Calculated properties

At the r2SCAN+rVV10 level, orthorhombic K2 P3 Rb2 (Cmcm) shows an average Bader charge of Rb of 0.72 e, an average Bader charge of K of 0.75 e and an average Bader charge of P of -0.98 e.

According to r2SCAN, cubic Au1 Ga1 In1 La1 (F-43m) has an average Bader charge of La of 1.45 e, an average Bader charge of Au of -1.10 e, an average Bader charge of In of 0.11 e and an average Bader charge of Ga of -0.46 e.

At the r2SCAN level, orthorhombic Ag3 Ba4 Sn1 (Pmm2) shows an average Bader charge of Ba of 1.13 e, an average Bader charge of Ag of -1.05 e and an average Bader charge of Sn of -1.34 e.

At the r2SCAN level, hexagonal Ir1 Pt2 Sn3 Y3 (P-62m) shows an average Bader charge of Y of 1.75 e, an average Bader charge of Ir of -1.63 e, an average Bader charge of Pt of -1.87 e and an average Bader charge of Sn of 0.04 e.

According to r2SCAN, orthorhombic Pt1 Sm1 Sn1 (Pnma) has an average Bader charge of Sm of 1.61 e, an average Bader charge of Pt of -1.66 e and an average Bader charge of Sn of 0.05 e.

At the r2SCAN level, tetragonal Be2 Eu2 O7 Si1 (P-42_1m) shows an average Bader charge of Eu of 2.14 e, an average Bader charge of Be of 1.76 e, an average Bader charge of Si of 3.32 e and an average Bader charge of O of -1.59 e.

At the r2SCAN level, rhombohedral Ag1 Pt2 Si4 (R-3m) shows an average Bader charge of Pt of -1.96 e, an average Bader charge of Ag of 0.04 e and an average Bader charge of Si of 0.97 e.

According to r2SCAN+rVV10, monoclinic Cl12 Li2 Pb5 (C2/m) has an average Bader charge of Li of 0.91 e, an average Bader charge of Pb of 1.36 e and an average Bader charge of Cl of -0.72 e.

At the r2SCAN level, tetragonal La1 Ru1 Sc1 Si2 (I-4m2) shows an average Bader charge of La of 1.45 e, an average Bader charge of Sc of 1.50 e, an average Bader charge of Ru of -1.00 e and an average Bader charge of Si of -0.97 e.

According to r2SCAN+rVV10, Na2MgHfTe4 (P2/m) has an average Bader charge of Na of 0.85 e, an average Bader charge of Mg of 1.65 e, an average Bader charge of Hf of 1.91 e and an average Bader charge of Te of -1.31 e.

At the r2SCAN+U level, tetragonal Ba2 O6 Pu1 Y1 (I4/m) shows an average Bader charge of Ba of 1.57 e, an average Bader charge of Y of 2.21 e, an average Bader charge of Pu of 2.57 e and an average Bader charge of O of -1.32 e.

According to r2SCAN, rhombohedral Fe9 Hf2 La1 (R-3m) has an average Bader charge of La of 1.24 e, an average Bader charge of Hf of 1.34 e and an average Bader charge of Fe of -0.44 e.

According to r2SCAN, SrCr5S8 (Cm) has an average Bader charge of Sr of 1.56 e, an average Bader charge of Cr of 1.37 e and an average Bader charge of S of -1.05 e.

According to r2SCAN+U, CoCr3(PO4)6 (P1) has an average Bader charge of Co of 1.94 e, an average Bader charge of Cr of 2.27 e, an average Bader charge of P of 3.90 e and an average Bader charge of O of -1.34 e.

According to r2SCAN+rVV10, monoclinic Bi1 Br4 Tl1 (C2/c) has an average Bader charge of Tl of 0.71 e, an average Bader charge of Bi of 1.51 e and an average Bader charge of Br of -0.55 e.

According to r2SCAN, tetragonal La3 Mn2 N3 Si2 (I4/mmm) has an average Bader charge of La of 1.76 e, an average Bader charge of Mn of 0.22 e, an average Bader charge of Si of 0.11 e and an average Bader charge of N of -1.98 e.